Task: estimate the LAK result for Al2 Cu1 Ti1 (P4mm).
Answer: N(E) within ~0.2 eV of EF 0.619 states/eV per atom and average Fermi velocity 4.150 10⁵ m/s

Q: What does HSE give for a H interstitial (H_i) in Al1 La3 O6 (Cmc2_1)?
A: The charge-state transition level (-1/+1) referenced to the VBM is 3.74 eV and the charge-state transition level (-1/+1) under the CBM is 2.06 eV.

Q: What does r²SCAN give for Co1 Er2 Si2 (C2/m)?
A: The intensity reflection coefficient at 450 nm is 42 %, the intensity reflection coefficient at 550 nm is 44 %, the intensity reflection coefficient at 633 nm is 47 % and the intensity reflection coefficient at 650 nm is 47 %.

Task: estimate the r²SCAN result for In1 Nd1 Ni2 (Pmma).
Answer: ωp 3.7 eV, rms electron speed at EF 0.45 ×10⁶ m/s, N(EF) for both spins 0.50 per eV per atom, electron–phonon coupling constant λ 0.30, λtr 0.29 and phonon energy at which the cumulative transport electron-phonon coupling reaches half its total 13 meV

Task: estimate the r²SCAN+rVV10 result for quartz-type GeO2.
Answer: total magnetic moment per atom 0.00 μ_B/atom

Task: estimate the r²SCAN result for Cu2 O5 Y2 (Pna2_1).
Answer: ⟨q_Bader⟩(Y) 2.24 e, ⟨q_Bader⟩(Cu) 1.10 e and ⟨q_Bader⟩(O) -1.34 e

Q: What does r²SCAN give for Ir1 Se5 Y6 (C2/m)?
A: The unscreened plasma frequency is 1.98 eV, the rms electron group velocity at EF is 2.54 ×10⁵ m/s, the ρ0 × λ is 33.6 ×10⁻¹⁶ Ω m², the plasma frequency along the direction where it is lowest is 1.58 eV, the ħω_p (max) is 2.17 eV and the best-axis ρλ is 27.5 ×10⁻¹⁶ Ω m².

Task: estimate the r²SCAN+rVV10 result for a neutral Sn-on-Zr antisite defect (Sn_Zr) in Ru2 Sn1 Zr1 (P4/mmm) (32-atom supercell, elemental reference states).
Answer: defect formation enthalpy ΔHf 1.72 eV

Task: estimate the HSEsol result for Ge1 Hf1 O4 (I4_1/a).
Answer: shear modulus (isotropic average) 111 GPa, isotropic Young's modulus 290 GPa, isotropic Poisson ratio ν 0.310, single-crystal elastic constant C11 465 GPa, single-crystal elastic constant C12 194 GPa and single-crystal elastic constant C13 153 GPa

Q: What does r²SCAN+rVV10 give for Br3 Fr1 Sn1 (Pm-3m)?
A: The energy above hull (E_hull) is 0.0 meV per atom, the ρ is 4.99 g/cm³ and the DFT+SOC formation energy is -1.332 eV atom⁻¹.

Q: What does r²SCAN+rVV10 give for Ba3 S1 Se2 (Immm)?
A: The mean force-constant self-term for Ba is 70 N/m, the mean force-constant self-term for Se is 62 N/m and the mean force-constant self-term for S is 55 N/m.

Q: What does r²SCAN give for FeCo2Ge2 (Pmma)?
A: The μ0M is 0.66 T and the spin polarization at the Fermi level is -46 %.

Task: estimate the r²SCAN+U result for Cr1 La1 O6 Ru1 (P-1).
Answer: B/G ratio 2.94, longitudinal speed of sound 6.28 km s⁻¹, speed of sound (transverse waves) 3.04 km s⁻¹, average sound speed v_avg 3.42 km s⁻¹, Debye temperature 433 K and minimum lattice thermal conductivity 1.2 W m-1 K-1

Task: estimate the r²SCAN+rVV10 result for CaF2 (111) on top of hexagonal Co (0001) (remark: this method missed its lab check).
Answer: bulk static εzz of the film material (z along the film normal) 7.05 and bulk ε∞ of the film material along the surface normal 2.20

Task: estimate the DD-r²SCANH with spin-orbit coupling result for CsRbMgGeTe4 (I222).
Answer: smallest vertical gap relative to the band gap Eg, both from DD-r2SCANH 0.49 eV

Q: What does HSE03 give for NiAs-type SnCu (P6_3/mmc) ((10-10) plane strained biaxially by -1.2%)?
A: The lowest optical phonon frequency at Γ (imaginary shown as negative) is 105.2 1/cm.

Task: estimate the r²SCAN+U result for Co1 F6 Pt1 (R-3).
Answer: Co-site Vzz 8.88 ×10²¹ V/m², ηQ(Co) 0.00, unsigned quadrupole coupling constant (QCC) of Co 90.1 MHz, highest ν_NQR(Co) 19.3 MHz, F-site Vzz 22.1 ×10²¹ V/m² and ηQ(F) 0.20

Q: What does PBE0 give for Ac1 Nb1 O6 Zr1 (Pna2_1)?
A: The electronic dielectric constant is 4.38, the frequency of the lowest-lying optic mode at the zone centre is 55 1/cm and the highest zone-centre vibrational frequency including the LO shift is 835 1/cm.

Task: estimate the r²SCAN shifted to the HSE06 gap result for H4 Pu2 Se1 (R-3m).
Answer: computed absorption edge offset above Eg 0.13 eV, absorption threshold for vertical transitions at α = 10 μm⁻¹ 2.59 eV, optical absorption coefficient for vertical transitions at a wavelength of 589 nm 0.00 per μm and ideal solar cell efficiency η (thickness L = 0.5 μm, direct absorption) 10.6 %

Q: What does r²SCAN+rVV10 give for Au1 Br5 Rb2 (I4mm)?
A: The mean atomic volume is 34.3 Å³/atom.

Task: estimate the r²SCAN result for B1 N1 Zr4 (Imma) (remark: the crystal is unstable).
Answer: −ΔE for reaction with Mg(s) 0.24 eV per Mg atom

Q: What does r²SCAN give for Pt2 Zn1 Zr1 (Pmmn)?
A: The mean atomic volume is 16.2 Å³/atom.

Q: What does r²SCAN give for Nb2 Ta2 Ti1 (C2/m)?
A: The free-carrier plasma energy without interband screening is 5.80 eV, the minimum unscreened plasma energy over polarizations is 5.66 eV, the energy of the lowest plasmon mode is 10.04 eV, the localized surface plasmon resonance quality factor −ε1/ε2 at 633 nm is 0.44, the solar-weighted absorptance of an optically thick sample is 32 % and the visible transmittance T_vis at a film thickness of 10 nm is 32 %.

Task: estimate the r²SCAN with HSE06 band edges result for the N self-interstitial (N_i) in ordered In0.25Al0.75N (Cm).
Answer: zero-phonon energy for electron capture at a centre of charge +1 1.78 eV, structural relaxation energy after a defect of charge +1 captures an electron 1.02 eV, average phonon energy for electron capture in charge state +1 93 meV, lower limit of the Huang-Rhys parameter for electron capture at q = +1 11.0, classical barrier for nonradiative electron capture in the +1 charge state 0.14 eV and emission peak energy for radiative electron capture in charge state +1 0.77 eV

Q: What does r²SCAN give for Au11 Pt1 Sr1 (C2/m)?
A: The mean atomic volume is 19.2 Å³/atom.

Task: estimate the r²SCAN result for K4 Np1 O12 Pu3 (C2/m).
Answer: effective density of states in the valence band at 300 K 2.5e+20 per cm³, separation of the two highest valence bands in the VBM spin channel 0.00 eV and depth of the opposite-spin valence-band top below the VBM 0.59 eV

Q: What does r²SCAN give for Ag3 Al1 Ge4 Sr2 (P-4m2)?
A: The imaginary dielectric function ε2 (interband only) at 0.5 eV is 41, the imaginary dielectric function ε2 (interband only) at 0.75 eV is 26, the imaginary dielectric function ε2 (interband only) at 1 eV is 17, the imaginary dielectric function ε2 (interband only) at 1.25 eV is 10, the imaginary dielectric function ε2 (interband only) at 1.5 eV is 8.3 and the imaginary dielectric function ε2 (interband only) at 2 eV is 14.

Task: estimate the r²SCAN result for Ag1 Cu4 Zr1 (F-43m).
Answer: ωp 4.2 eV, rms electron speed at EF 0.38 ×10⁶ m/s, logarithmic average phonon frequency ω_log 16 meV, α²F(ω)/ω-weighted RMS phonon energy 18 meV, λ⟨ω²⟩ 160 meV² and phonon energy ħω where cumulative λ(ω) reaches λ/2 16 meV

Q: What does r²SCAN give for Ge1 Ni1 Sn1 (F-43m)?
A: The CIE L* is 84, the a* value is 1, the colour coordinate b* is 8 and the C*ab is 8.

Task: estimate the BEEF-vdW result for Hf1 Mo2 Se4 Te2 (Cm).
Answer: N(E) within ~0.2 eV of EF 0.473 states/eV per atom

Q: What does r²SCAN give for La3IrIn (Cmmm)?
A: The imaginary dielectric function ε2 (interband only) at 3 eV is 13 and the imaginary dielectric function ε2 (interband only) at 5 eV is 8.3.

Task: estimate the r²SCAN with HSE06 band edges result for the Zn self-interstitial (Zn_i) in ordered Mg0.75Zn0.25O (P4/mmm) (optimal growth conditions for forming the defect) (remark: further charges may be stable).
Answer: formation energy at the VBM for charge state +1 4.61 eV and formation energy at the VBM for charge state 0 8.60 eV